Calculations on AuGaSe2 in Cc with r2SCAN+rVV10 yield a 1D u_rms(Au) at 0 K of 0.042 Å, a 1D u_rms(Ga) at 0 K of 0.046 Å and a 1D u_rms(Se) at 0 K of 0.044 Å.